1. TiAl4 [I4/mmm, #139]: PBEsol frequency of the lowest Γ-point optical mode (negative values denote imaginary frequencies) 88.44 1/cm, mean linear expansion coefficient α at 300 K 14.37 ×10⁻⁶ K⁻¹, mean Gruneisen parameter ⟨γ⟩ (300 K) 1.746, molar heat capacity at constant pressure and 300 K 116.70 J/(mol K), absolute entropy at 298.15 K 127.50 J/(mol K)
2. CdSiN2 [Pna2_1, #33]: r²SCAN heat capacity at constant volume (50 K) 11.6 J/(mol K), heat capacity at constant volume (100 K) 26.0 J/(mol K), heat capacity at constant volume (200 K) 49.2 J/(mol K), heat capacity at constant volume (298 K) 66.0 J/(mol K), heat capacity at constant volume (600 K) 87.6 J/(mol K), heat capacity at constant volume (1000 K) 94.8 J/(mol K)